DFT results

According to r2SCAN+rVV10, trigonal Br6 Pb1 Rb1 Tl1 in No. 149 has a nearest neighbours (Tl–Br) of 2.77 Å, a nearest neighbours (Pb–Br) of 3.02 Å and a nearest neighbours (Rb–Br) of 3.38 Å.
At the DFT-r2SCAN level, triclinic Au1 O6 Sc3 in No. 2 shows a nearest neighbours (Au–O) of 1.99 Å and a nearest neighbours (Sc–O) of 2.07 Å.
According to DFT-r2SCAN, orthorhombic Au1 Ca1 Si1 in No. 44 has a bulk modulus of 84 GPa.
At the r2SCAN+rVV10 level, a (110) slab of orthorhombic Ge2 Na2 Se5 in No. 63 shows a surface energy of 0.20 J/m2.
According to r2SCAN shifted to the HSE06 gap, orthorhombic ZnV$_2$O$_6$ (zinc metavanadate) in No. 38 has a refractive index at 589 nm (along a) of 2.09, a refractive index at 589 nm (along b) of 1.96 and a refractive index at 589 nm (along c) of 2.09.
At the DFT-r2SCAN level, tetragonal Ag3 Al1 Ba2 Zn4 in No. 115 shows a states at the Fermi level per eV per atom of its element (Ba 5d) of 0.91, a states at the Fermi level per eV per atom of its element (Ag 4d) of 0.039, a states at the Fermi level per eV per atom of its element (Zn 3d) of 0.006 and a states at the Fermi level per eV per atom of its element (Al 3p) of 0.73.
At the r2SCAN+D3(BJ) level, HfTiSe3Te in Pm shows a volume of 25.2 Å³/atom.
At the DFT-r2SCAN level, Rb2ZrClI4Br in I4mm (remark: doubtful) shows a hole mass (harmonic mean over directions) of 0.874 m_e.
At the DFT-r2SCAN level, YCu2ScO2Se2 in P4mm (remark: without LO-TO splitting) shows a highest zone-center phonon of 543 cm-1.
At the DFT-HSE06 level, trigonal Fr3 Nd1 O6 Sb2 in No. 164 (remark: 4f levels left out) shows a calculated band gap of 3.88 eV.
At the DFT-r2SCAN level, monoclinic Ca2 Li4 Mg1 N6 Si2 in No. 12 shows an elastic constant (C11) of 188 GPa, an elastic constant (C12) of 41.5 GPa, an elastic constant (C13) of 64.1 GPa, an elastic constant (C22) of 254 GPa, an elastic constant (C23) of 67.7 GPa and an elastic constant (C33) of 237 GPa.
According to DFT-r2SCAN, tetragonal In1 Sn2 Sr1 in No. 123 has a shear modulus of 20.1 GPa, a Young's modulus of 51.7 GPa, a Poisson ratio of 0.29, a density of 6.18 g/cm³, a hydrostatic bulk modulus of 39.7 GPa and a universal anisotropy index of 0.49.